{"formula": "cubic CsCdCl3", "sg": "Pm-3m, No. 221", "case": "mobile holes (h⁺)", "xc": "HSE06+SOC", "thermopower S with 1e+18 carriers/cm³ at 300 K [μV K⁻¹]": 652, "thermopower S with 1e+19 carriers/cm³ at 300 K [μV K⁻¹]": 453, "thermopower S with 1e+20 carriers/cm³ at 300 K [μV K⁻¹]": 255, "thermopower S with 1e+21 carriers/cm³ at 300 K [μV K⁻¹]": 70}
{"formula": "Nd2O2(CN2)", "sg": "P-3m1, No. 164", "case": "mobile holes (h⁺)", "xc": "r2SCAN+SOC", "thermopower S with 1e+18 carriers/cm³ at 300 K [μV K⁻¹]": 727, "thermopower S with 1e+19 carriers/cm³ at 300 K [μV K⁻¹]": 528, "thermopower S with 1e+20 carriers/cm³ at 300 K [μV K⁻¹]": 333, "thermopower S with 1e+21 carriers/cm³ at 300 K [μV K⁻¹]": 156}
{"formula": "TaNiB2", "sg": "Pnma, No. 62", "case": "mobile holes (h⁺)", "xc": "HSE06+SOC", "thermopower S with 1e+18 carriers/cm³ at 300 K [μV K⁻¹]": 3, "thermopower S with 1e+19 carriers/cm³ at 300 K [μV K⁻¹]": 4, "thermopower S with 1e+20 carriers/cm³ at 300 K [μV K⁻¹]": 4, "thermopower S with 1e+21 carriers/cm³ at 300 K [μV K⁻¹]": 5}
{"formula": "Sm2O2(CN2)", "sg": "P-3m1, No. 164", "case": "mobile holes (h⁺)", "xc": "r2SCAN+SOC", "thermopower S with 1e+18 carriers/cm³ at 300 K [μV K⁻¹]": 719, "thermopower S with 1e+19 carriers/cm³ at 300 K [μV K⁻¹]": 521, "thermopower S with 1e+20 carriers/cm³ at 300 K [μV K⁻¹]": 325, "thermopower S with 1e+21 carriers/cm³ at 300 K [μV K⁻¹]": 146}
{"formula": "TbRuAsO", "sg": "P4/nmm, No. 129", "case": "free carriers (electrons)", "xc": "HSE06 hybrid DFT", "thermopower S with 1e+18 carriers/cm³ at 300 K [μV K⁻¹]": 2, "thermopower S with 1e+19 carriers/cm³ at 300 K [μV K⁻¹]": 2, "thermopower S with 1e+20 carriers/cm³ at 300 K [μV K⁻¹]": 3, "thermopower S with 1e+21 carriers/cm³ at 300 K [μV K⁻¹]": 3}
{"formula": "RbOH", "sg": "Cmc21, No. 36", "case": "mobile holes (h⁺)", "xc": "HSE06+SOC", "thermopower S with 1e+18 carriers/cm³ at 300 K [μV K⁻¹]": 669, "thermopower S with 1e+19 carriers/cm³ at 300 K [μV K⁻¹]": 470, "thermopower S with 1e+20 carriers/cm³ at 300 K [μV K⁻¹]": 273, "thermopower S with 1e+21 carriers/cm³ at 300 K [μV K⁻¹]": 95}
{"formula": "chalcopyrite BeGeP2", "case": "free carriers (electrons)", "xc": "HSE06+SOC", "thermopower S with 1e+18 carriers/cm³ at 300 K [μV K⁻¹]": -436, "thermopower S with 1e+19 carriers/cm³ at 300 K [μV K⁻¹]": -246, "thermopower S with 1e+20 carriers/cm³ at 300 K [μV K⁻¹]": -103, "thermopower S with 1e+21 carriers/cm³ at 300 K [μV K⁻¹]": -41}
{"formula": "CaNb2O6", "sg": "Pbam, No. 55", "case": "mobile holes (h⁺)", "xc": "HSE06+SOC", "thermopower S with 1e+18 carriers/cm³ at 300 K [μV K⁻¹]": 657, "thermopower S with 1e+19 carriers/cm³ at 300 K [μV K⁻¹]": 459, "thermopower S with 1e+20 carriers/cm³ at 300 K [μV K⁻¹]": 264, "thermopower S with 1e+21 carriers/cm³ at 300 K [μV K⁻¹]": 92}
{"formula": "Ba4PdO6", "sg": "R-3c, No. 167", "case": "free carriers (electrons)", "xc": "HSE06+SOC", "thermopower S with 1e+18 carriers/cm³ at 300 K [μV K⁻¹]": -765, "thermopower S with 1e+19 carriers/cm³ at 300 K [μV K⁻¹]": -567, "thermopower S with 1e+20 carriers/cm³ at 300 K [μV K⁻¹]": -368, "thermopower S with 1e+21 carriers/cm³ at 300 K [μV K⁻¹]": -165}
{"formula": "ordered Ba0.5Sr0.5ZnOTe", "sg": "P3m1, No. 156", "case": "mobile holes (h⁺)", "xc": "r2SCAN+SOC", "thermopower S with 1e+18 carriers/cm³ at 300 K [μV K⁻¹]": 429, "thermopower S with 1e+19 carriers/cm³ at 300 K [μV K⁻¹]": 238, "thermopower S with 1e+20 carriers/cm³ at 300 K [μV K⁻¹]": 88, "thermopower S with 1e+21 carriers/cm³ at 300 K [μV K⁻¹]": 22}
{"formula": "CaZrGe2O7", "sg": "C2", "case": "electrons", "xc": "HSE06+SOC", "thermopower S with 1e+18 carriers/cm³ at 300 K [μV K⁻¹]": -404, "thermopower S with 1e+19 carriers/cm³ at 300 K [μV K⁻¹]": -213, "thermopower S with 1e+20 carriers/cm³ at 300 K [μV K⁻¹]": -69}
{"formula": "LaCuTeS", "sg": "P21/c, No. 14", "case": "free carriers (electrons)", "xc": "HSE06+SOC", "thermopower S with 1e+18 carriers/cm³ at 300 K [μV K⁻¹]": -417, "thermopower S with 1e+19 carriers/cm³ at 300 K [μV K⁻¹]": -226, "thermopower S with 1e+20 carriers/cm³ at 300 K [μV K⁻¹]": -78, "thermopower S with 1e+21 carriers/cm³ at 300 K [μV K⁻¹]": -19}